Computed values

tetragonal Ba4ZrNb9O18 (I4/mmm); G0W0 from r²SCAN; G0W0/r2SCAN relative band narrowing at E_F: -3 %; G0W0 occupied bandwidth (r2SCAN starting point): 8.99 eV; quasiparticle residue Z_F at the Fermi surface in G₀W₀ starting from r2SCAN: 0.655